formula  symmetry  theory  result
Al2As4Ga3Sb  R3m  PET-MAD-S 1.6 (machine-learned potential)  volume of the unit cell (hexagonal axes, 30 atoms) 723.6 Å³; volume per atom 24.12 Å³
KLiS2  P6_3/mmc  DFT (PBEsol)  unit-cell volume 180.6 Å³; number of formula units Z 2; volume per atom 22.58 Å³
GdGePd  P-62m  HISS  cell volume V (9 atoms) 176.9 Å³
simple cubic Sb  -  DFT-LDA  unit cell volume 28.52 Å³; number of atoms in the cell 1
Be2Ni7Ti3  R-3m  r2SCAN meta-GGA  unit-cell volume (hexagonal axes) 414.0 Å³; number of formula units Z 3
Al6Co2RhRu3  Cmmm  PET-OMat-S (machine-learned potential)  unit cell volume (24 atoms) 310.7 Å³
Hf2Ni3Al9  C2/c  r2SCAN meta-GGA  unit cell volume (Z = 4) 824.3 Å³
Bi3SbTe6  Pm  PET-MAD-S 1.6+D3(BJ) (machine-learned potential)  conventional cell volume (10 atoms) 345.1 Å³